Compound & Space group & Case & Method & Remark & Result & experiment \\
\hline
tetragonal Cu$_2$HgSiSe$_4$ & I-42m, tetragonal & -4.5% (001) biaxial strain & DFT-HSE06 & - & lowest optical phonon frequency at Γ (imaginary shown as negative) 37.70 cm⁻¹ & - \\
rhombohedral Sb$_4$Se$_3$ & R-3m, rhombohedral & - & optPBE-vdW & doubtful: differences from other cells or methods may come from unequal k-meshes, smearings or other settings & lowest optical phonon frequency at Γ (imaginary shown as negative) 26.30 cm⁻¹ & - \\
orthorhombic TmNiGe & Pnma, orthorhombic & - & DFT-r2SCAN & - & DOS(E$_F$) 0.49 per eV per atom & - \\
rhombohedral La$_7$ReBr$_{12}$ & R-3, rhombohedral & - & r2SCAN+rVV10 & - & DOS at the Fermi level (SOC included) 0.18 per eV per atom & - \\
Ba2LaNb5O15 & P4/mbm & (210) surface & DFT-r2SCAN & - & surface formation energy 1.16 J/m^2 & - \\
hexagonal ScMgIn & P-62m, hexagonal & (11-21) surface plane & DFT-r2SCAN & - & surface formation energy 1.07 J/m^2 & - \\
tetragonal SrNiRhAs$_2$ & I-4m2, tetragonal & - & DFT-r2SCAN & - & nearest-neighbour bond length d(Ni–As) 2.40 Å; nearest-neighbour bond length d(Rh–As) 2.40 Å; nearest-neighbour bond length d(Sr–As) 3.33 Å & - \\
orthorhombic Gd$_3$NSe$_3$ & Pnma, orthorhombic & - & DFT-r2SCAN & - & elastic constant C$_{44}$ 40.1 GPa; elastic constant C$_{55}$ 36.6 GPa; elastic constant C$_{66}$ 19.7 GPa & - \\
Sc2RuAl & P4/mmm & - & DFT-r2SCAN & - & incompressibility 109 GPa & - \\
orthorhombic CaMg$_3$La$_2$Ni$_4$ & C222, orthorhombic & - & DFT-PBEsol & - & electronic density of states near the Fermi level (within about 0.2 eV) 0.662 states/eV per atom & - \\
Ag4ZnIn7 & P-3m1 & - & DFT-r2SCAN & - & DOS(E$_F$) 0.35 per eV per atom & - \\
Al2In2N2PAs & Pmm2 & -1% biaxial strain in the (100) plane & MACE-MPA-0 (machine-learned potential) & doubtful: it relaxed to a cell whose proportions differ from the given one's by over 8% & lowest optical phonon frequency at Γ (imaginary shown as negative) 68.17 cm⁻¹ & - \\
orthorhombic Y$_2$SeS$_2$ & Immm, orthorhombic & - & r2SCAN+rVV10 & - & energy above the convex hull 14 meV atom⁻¹; E$_{coh}$ 5.85 eV/atom; crystal density 3.91 g/cm³ & - \\
tetragonal YCu$_2$Ge$_2$ & I4/mmm, tetragonal & - & DFT-r2SCAN & - & bare intraband plasma frequency ħω_p 4.78 eV; lowest bare plasma energy over all polarisations 4.52 eV; ħω of the lowest plasmon 16.02 eV; negative of the ratio of the real to the imaginary part of the permittivity at 633 nm 0.07; solar absorptance of an opaque sample 44 %; T$_{vis}$ of a 10 nm film 30 % & - \\
Cd3HgTe4 & R3m & at 1 GPa & DFT-HSE06 & - & theoretical direct gap E$_g$,dir 0.986 eV & Cd0.75Hg0.25Te (alloy, F-43m): optical gap 1.15 eV (film, electrodeposited as x = 0.72, annealed at 300 C with Hg loss, optical absorption) \\
triclinic Li$_4$Ni$_5$O$_{10}$ & P-1, triclinic & - & r2SCAN+U & - & magnetic moment 0.00 μB/atom & - \\
MgIrCuZn & Pmmm & - & DFT-r2SCAN & - & elastic constant C$_{11}$ 191 GPa; elastic constant C$_{12}$ 140 GPa; elastic constant C$_{13}$ 116 GPa; elastic constant C$_{22}$ 211 GPa; elastic constant C$_{23}$ 108 GPa; elastic constant C$_{33}$ 212 GPa & - \\
monoclinic Ba$_2$Cu$_2$O$_3$ & C2/m, monoclinic & electron carriers & r2SCAN + SOC & - & largest ratio of power factor to scattering time at 300 K 11 ×10¹⁰ W/(m K² s); largest ratio of power factor to scattering time at 600 K 30 ×10¹⁰ W/(m K² s); largest ratio of power factor to scattering time at 900 K 44 ×10¹⁰ W/(m K² s) & - \\
monoclinic Ca$_5$CuO$_6$ & C2/m, monoclinic & - & r2SCAN+U & - & Néel point 1.8 K; mean-field ordering temperature 3.3 K; Curie–Weiss temperature -1.6 K; magnon energy bandwidth 2.2 meV; largest spin-wave velocity 1.5 km/s; velocity of the slowest spin waves 0.21 km/s & - \\
TiF4 & P-1 & - & r2SCAN+rVV10 shifted to the HSE06 gap & - & threshold energy for direct absorption of 1 per micrometer 7.37 eV; theoretical absorption onset energy minus bandgap 0.02 eV; threshold energy for direct absorption of 10 per micrometer 7.43 eV; linear absorption coefficient (direct transitions, 589 nm) 0.00 per μm; maximum theoretical PV efficiency for a 0.5-micrometer-thick absorber (direct absorption only) 0.0 % & - \\
triclinic WHBr$_6$ & P-1, triclinic & - & r2SCAN+U+rVV10 shifted to the HSE06 gap & - & theoretical absorption onset energy minus bandgap 0.22 eV; threshold energy for direct absorption of 10 per micrometer 1.69 eV; linear absorption coefficient (direct transitions, 589 nm) 20 per μm; maximum theoretical PV efficiency for a 0.5-micrometer-thick absorber (direct absorption only) 25.7 % & - \\
Sr5P2O2 & Cmmm & - & DFT-r2SCAN & - & mean atomic volume 24.7 Å³ per atom & - \\
triclinic C$_3$H$_9$Li$_2$NO$_7$S & P-1, triclinic & electron carriers & HSE06 + SOC & The electrons are so heavy that they may hop rather than move in bands, which the calculation assumes & S at carrier concentration 1e+18 cm⁻³ and T = 300 K -706 μV K⁻¹; S at carrier concentration 1e+19 cm⁻³ and T = 300 K -508 μV K⁻¹; S at carrier concentration 1e+20 cm⁻³ and T = 300 K -308 μV K⁻¹; S at carrier concentration 1e+21 cm⁻³ and T = 300 K -100 μV K⁻¹ & - \\
2D heterostructure MoO$_3$/WSi$_2$N$_4$ & - & - & r2SCAN+rVV10 & unreliable, as it has next to no gap & E$_b$ 19.19 meV Å⁻² & - \\
Na3Li(NO3)4 & R32 & - & DFT-r2SCAN & - & E(VB) − E(VB−1) 0.00 eV & - \\
monoclinic NiCu$_4$Ga & C2/m, monoclinic & - & DFT-r2SCAN & - & lightness in the CIE L*a*b* color space 85; CIE a* -1; CIE b* 6; colour coordinate C* (CIELAB) 6 & - \\
orthorhombic AlOCl & Pca2$_1$, orthorhombic & temperature: 300 K & r2SCAN+rVV10 & - & median group velocity of heat-carrying phonons along the direction of lowest thermal conductivity 1.9 km/s; median phonon lifetime (heat-carrying modes, minimum-κ direction) 11 ps & - \\
Ra2CdNpO6 & Fm-3m & - & DFT-r2SCAN & - & magnetic moment 0.00 μB/atom & - \\
orthorhombic K$_2$PtTe$_2$ & Immm, orthorhombic & - & r2SCAN+rVV10 & - & electron occupation of the 3p subshell per potassium atom 6.0; normalized first moment of the occupied K 3p projected density of states about the VBM -14.26 eV; electron occupation of the 5d subshell per platinum atom 9.1; normalized first moment of the occupied Pt 5d projected density of states about the VBM -2.49 eV; electron occupation of the 5s subshell per tellurium atom 1.8; normalized first moment of the occupied Te 5s projected density of states about the VBM -10.85 eV & - \\
Si2ON2 & Cmc21 & Ge on Si's site & r2SCAN with HSE06 band edges & - & transition level (0/2−) above E$_v$ 5.27 eV; transition level (0/2−) below E$_c$ 1.33 eV & - \\
rhombohedral Ba$_2$BiTaO$_6$ & - & - & DFT-PBEsol & - & threshold energy for strong absorption (10 per micrometer) 3.156 eV; reflectance R at λ = 589 nm 19.89 %; real part of the complex refractive index at 589 nm 2.610; k at 589 nm 0.000; real part of the complex refractive index at 193 nm 1.805; k at 193 nm 1.345 & - \\
triclinic Ca$_2$Cr$_3$O$_8$ & P-1, triclinic & - & r2SCAN+U & - & J$_s$ 0.46 T & - \\